Calculated properties

Compound	Symmetry	Case	Theory	Remark	Result
Ba$_2$ZnGe$_2$O$_7$	No. 113	$\mathrm{Li_{Zn}}$	r²SCAN with HSE06 band edges	-	N$_{unpaired}$ (q = +1) 0.00; N$_{unpaired}$ (q = 0) 1; N$_{unpaired}$ (q = -1) 0.00
AgZnScF$_6$	No. 163	-	r²SCAN	-	F 2p PDOS per atom integrated over occupied states 5.7; occupied F 2p band centre relative to the VBM -4.20 eV
triclinic bismuth orthoniobate	-	$\mathrm{V_{Bi}}^{0}$, under Bi-rich conditions, 2i site with fractional coordinates 0.27, 0.12, 0.63	r²SCAN	-	defect formation energy (no ionic relaxation) 8.82 eV; total moment difference (final − initial) 1 Bohr magnetons
Mn$_2$FeSnN	No. 123	-	r²SCAN	-	zz component of the Mn electric-field-gradient tensor in its principal axis system -5.82 ×10²¹ V/m²; Mn-site field-gradient asymmetry parameter 0.54; Mn quadrupolar coupling constant C$_Q$ (absolute value) 46.4 MHz; highest pure quadrupole resonance frequency of manganese 13.2 MHz; zz component of the Fe electric-field-gradient tensor in its principal axis system 4.81 ×10²¹ V/m²; Fe-site field-gradient asymmetry parameter 0.05
Ge-Se-Te glass (29 at.% Se and 29 at.% Te, balance Ge)	-	-	r²SCAN+rVV10	a learned potential made the glass; this method failed its lab check; its conductivities tend to be low	κ$_{AF}$(100 K) 0.144 W/m·K; κ$_{AF}$(150 K) 0.152 W/m·K; κ$_{AF}$(200 K) 0.155 W/m·K; κ$_{AF}$(250 K) 0.156 W/m·K; κ$_{AF}$(400 K) 0.158 W/m·K; κ$_{AF}$(500 K) 0.159 W/m·K
KCrSnS$_4$	No. 6	calculated at 300 K	r²SCAN	-	median group velocity of heat-carrying phonons along the direction of lowest thermal conductivity 1.7 km s⁻¹; median relaxation time of heat-carrying phonons along the lowest-κ direction 16 ps
ZnNiO(AsO$_4$)	No. 62	-	r²SCAN+U	-	effective density of states in the valence band at 300 K 2.1e+19 per cm³; spacing between the uppermost valence band and the next one of like spin 0.15 eV; energy offset to the valence-band maximum of the other spin channel 0.24 eV
ZrFe$_2$P$_2$	No. 164	-	r²SCAN	-	ε$_2$ at 3 eV excluding the intraband (Drude) term 14; ε$_2$ at 5 eV excluding the intraband (Drude) term 9.8